First-principles data

PET-OMat-S (machine-learned potential) gives tetragonal Ir2TaMg [I4/mmm, no. 139] a volume of the unit cell of 125.5 Å³, a number of atoms in the cell of 8 and a volume per atom of 15.68 Å³.
vdW-DF3-opt1 gives tetragonal TlTa3 [P4/mmm, no. 123] a cell volume of 74.92 Å³ and a number of formula units Z of 1.
r2SCAN+U predicts that monoclinic Fe5P6O22 [P2_1, no. 4] has a unit-cell volume of 850.7 Å³, a number of formula units Z of 2 and a volume per atom of 12.89 Å³.
r²SCAN gives orthorhombic Pt6Ni2LaCaB2 [Cmmm, no. 65] a conventional cell volume of 372.2 Å³, a number of atoms in the cell of 24 and a volume per atom of 15.51 Å³.
GGA-PBEsol gives rosiaite-type nickel antimonate [P-31m, no. 162] a unit cell volume (Z = 1) of 101.8 Å³.
r²SCAN gives HfZr [C2/m] a volume of the conventional unit cell of 183.4 Å³ and a number of formula units Z of 4.
r2SCAN+D3(BJ) predicts that HfZr3F8 [R3m] has a unit cell volume (hexagonal axes) of 491.1 Å³ and a number of formula units Z of 3.
r²SCAN predicts that trigonal Cu3Ni2Sc4 [P-3m1, no. 164] has a unit-cell volume (9 atoms) of 142.2 Å³ and a volume per atom of 15.80 Å³.
MACE-MPA-0 (machine-learned potential) gives Pb2ZrTiO6 [I4mm] a cell volume V (20 atoms) of 283.7 Å³.
PET-OMat-S (machine-learned potential) predicts that monoclinic PtV5 [C2/m, no. 12] has a volume of the unit cell (Z = 2) of 164.0 Å³.
SCAN gives tetragonal Sn2YAg [P4/mmm, no. 123] a conventional cell volume of 92.47 Å³, a number of formula units Z of 1 and a volume per atom of 23.12 Å³.
r²SCAN gives orthorhombic Al4Au4Er3 [Immm, no. 71] a conventional cell volume (Z = 2) of 431.2 Å³.